Compound; Symmetry; Theory; Result
CoAsS; Pca21; GGA-PBEsol; volume of the unit cell (12 atoms) 166.2 Å³
NiAu5In4; C2/m; MACE-MPA-0 (machine-learned potential); "conventional cell volume 425.0 Å³; number of atoms in the cell 20"
PdNiGe2; P21/m; SevenNet-0 (machine-learned potential); volume of the conventional unit cell (8 atoms) 120.5 Å³
HfTa₂C₂; Immm; r²SCAN; unit cell volume (Z = 2) 136.8 Å³
Ta₁₀MoW; C2/m; HSE; "unit cell volume 423.5 Å³; number of atoms in the cell 24"
Cd2MgTe3; Imm2; GGA-PBEsol; "volume of the unit cell 406.6 Å³; number of atoms in the cell 12; volume per atom 33.88 Å³"
BaAs₂; P2₁/c; r2SCAN+rVV10; conventional cell volume (Z = 6) 537.5 Å³
LiZrAsS; R3m; HSE; "cell volume (hexagonal axes, Z = 3) 233.3 Å³; volume per atom 19.44 Å³"
Rb₄Ni₂O₇; P3̄m1; r²SCAN; unit cell volume (Z = 1) 236.3 Å³
Sc4SnO8; C2/m; r²SCAN; "conventional cell volume 352.4 Å³; number of formula units Z 2"
Zr₂FeZn₃; R3̄m; MACE-MPA-0 (machine-learned potential); "volume of the unit cell (hexagonal axes) 289.6 Å³; number of atoms in the cell 18; volume per atom 16.09 Å³"
C₁₈H₁₄N₂O₂Se₂; P2₁/c; SevenNet-0+D3(BJ) (machine-learned potential); "volume of the conventional unit cell (76 atoms) 727.4 Å³; volume per atom 9.571 Å³"
CaZnO₂; Pnma; r2SCAN+D3(BJ)-ATM; volume of the unit cell (16 atoms) 188.1 Å³
MnCN₂; R3̄m; SevenNet-l3i5 (machine-learned potential); "volume of the unit cell (hexagonal axes) 141.3 Å³; number of atoms in the cell 12"
Cs₂MgH₄; I4/mmm; r²SCAN; "cell volume 273.8 Å³; number of atoms in the cell 14; volume per atom 19.56 Å³"
Ba₃VO₄F; I4/mcm; PBE+U; "unit cell volume 641.9 Å³; number of atoms in the cell 36; volume per atom 17.83 Å³"
YIrNiP2; I-4m2; GGA-PBEsol; volume of the conventional unit cell (10 atoms) 146.6 Å³
CsTlTiF₆; P312; GGA-PBEsol; "unit cell volume 200.5 Å³; number of formula units Z 1"
ZrAgNi₄; F4̄3m; vdW-DF3-opt2; "cell volume V 311.9 Å³; number of formula units Z 4; volume per atom 13.00 Å³"
ZrV₂N₃; R32; GGA-PBEsol; "volume of the conventional unit cell (hexagonal axes) 340.9 Å³; number of formula units Z 6; volume per atom 9.469 Å³"
Zr₃Ti₃Ge₂Si; P6̄2m; GGA-PBEsol; volume of the conventional unit cell (Z = 1) 157.4 Å³
K₂Th₅Sb₆; R3̄m; r2SCAN+rVV10; unit cell volume (hexagonal axes, Z = 3) 1449 Å³
C₄H₂P₂OCl₄; P4̄2₁m; r2SCAN+rVV10; "unit cell volume (26 atoms) 493.0 Å³; volume per atom 18.96 Å³"
CsCu₄P₃; R3̄m; r²SCAN; "unit cell volume (hexagonal axes) 444.7 Å³; number of atoms in the cell 24"